Q: What does r²SCAN+rVV10 give for monoclinic C10H16FeN6O2 [Cc]?
A: The me* is 5.40 mₑ.

Q: What does r²SCAN give for Nb3Ni5Sb5 [C2]?
A: The K/μ is 1.92, the longitudinal elastic wave velocity (vl) is 5.21 km/s, the transverse elastic wave velocity vt is 2.89 km/s, the mean sound speed is 3.22 km/s, the Debye temperature θD is 355 K and the minimal lattice thermal conductivity (k_min) is 0.84 W m⁻¹ K⁻¹.

Task: estimate the r²SCAN result for hexagonal LuNi4B [P6/mmm].
Answer: volume-normalized absorption cross section of a small nanosphere in water (400–700 nm) 16 μm²/μm³ and volume-normalized absorption cross section of a small nanosphere in water (700–1350 nm) 4.5 μm²/μm³

Q: What does revPBE+D3 give for orthorhombic YTiO3?
A: The elastic constant C33 is 288 GPa, the elastic constant C44 is 68.5 GPa and the elastic constant C66 is 98.4 GPa.

Task: estimate the r²SCAN result for K3Pd8Hg [Cm].
Answer: E_f -0.07 eV per atom

Q: What does vdW-DF3-opt2 give for bcc chromium metal?
A: The electronic DOS in a window of about ±0.4 eV centered on the Fermi energy is 0.748 states/eV per atom.

Task: estimate the LAK result for CaGa2Te4 [P-42m].
Answer: theoretical Eg^dir 1.077 eV

Q: What does r²SCAN+rVV10 give for amorphous Ga59Sn41 oxide (remark: a learned potential made the glass)?
A: The electronic dielectric constant is 3.95 and the εs is 14.0.